Computed values

When CaCo3Si2 (space group Imma, No. 74) is calculated with r2SCAN, the B0 is 144 GPa.
When Ti2CoRh2CuAl2 (space group P-4m2, No. 115) is calculated with r2SCAN, the B0 is 184 GPa.
We ran r2SCAN+D4 on Mo2BC (space group Cmcm, No. 63) and found that its B0 is 340 GPa.
When Mg4Sn3GeP8 (space group P1, No. 1) is calculated with PET-MAD-S 1.6 (machine-learned potential), the B0 is 60 GPa.
When Ti4As3 (space group I-43d) is calculated with r2SCAN, the B0 is 141 GPa.
We ran r2SCAN on LaB2C (space group R-3m) and found that its B0 is 142 GPa.
When Sr3Al2Si2 (space group Immm, No. 71) is calculated with r2SCAN, the B0 is 46 GPa.
We ran r2SCAN on Ti4Zn2N (space group Fd-3m) and found that its B0 is 156 GPa.
When HgCu4S5 (space group I-4, No. 82) is calculated with SevenNet-0 (machine-learned potential), the B0 is 77 GPa.
We ran r2SCAN on ScZrNi2Al4 (space group Amm2) and found that its B0 is 127 GPa.
We ran r2SCAN on MgSe2O7 (space group P-1, No. 2) and found that its B0 is 29 GPa.
We ran r2SCAN+U on CsCr2OsO6 (space group P6322, No. 182) and found that its B0 is 58 GPa.
We ran r2SCAN on Sc2AuSi3 (space group Fmmm, No. 69) and found that its B0 is 113 GPa.
When CrMnRh6 (space group P4/mmm) is calculated with r2SCAN, the B0 is 228 GPa.
We ran r2SCAN on Nb6WSi (space group Pm-3) and found that its B0 is 197 GPa.
When DyRu2SiC (space group Cmcm) is calculated with r2SCAN, the B0 is 198 GPa.
We ran r2SCAN+U on La2ZnVO6 (space group P21/c) and found that its B0 is 163 GPa.
When Mn2Co3Ga (space group P63/mmc, No. 194) is calculated with r2SCAN, the B0 is 151 GPa.
We ran r2SCAN+rVV10 on ZnAlPSe (space group Pca21) and found that its B0 is 78 GPa.
When double perovskite Sr2CaTeO6 is calculated with r2SCAN, the B0 is 121 GPa.
We ran r2SCAN+U+rVV10 on Ni(SO4)2 (space group C2/m, No. 12) and found that its B0 is 18 GPa.
When Ti3VMo (space group P21/m) is calculated with r2SCAN, the B0 is 128 GPa.
When FePt2SbO8 (space group P2, No. 3) is calculated with r2SCAN+U, the B0 is 225 GPa.
When Pt3Cu2Au (space group P-3m1, No. 164) is calculated with r2SCAN, the B0 is 213 GPa.